DFT results

Sb3 Sn4 [R-3m] / r2SCAN+rVV10 / shear modulus: 29.8 GPa / Young's modulus: 74.2 GPa / Poisson ratio: 0.24 / density: 6.87 g/cm³ / hydrostatic bulk modulus: 48.3 GPa / universal anisotropy index: 0.72
F8 Ti1 Zn2 [C2/m] / r²SCAN / shear modulus: 28.5 GPa / Young's modulus: 76.2 GPa / Poisson ratio: 0.34 / density: 4.24 g/cm³ / hydrostatic bulk modulus: 73.6 GPa / universal anisotropy index: 2.5
Ag1 Pd3 [Cmmm] / r²SCAN / shear modulus: 51.6 GPa / Young's modulus: 140 GPa / Poisson ratio: 0.35 / density: 11.5 g/cm³ / hydrostatic bulk modulus: 160 GPa / universal anisotropy index: 1.1
C16H12CdN10O6 [P-1] / r2SCAN+rVV10 / shear modulus: 6.7 GPa / Young's modulus: 17.7 GPa / Poisson ratio: 0.33 / density: 1.94 g/cm³ / hydrostatic bulk modulus: 14.3 GPa / universal anisotropy index: 5.8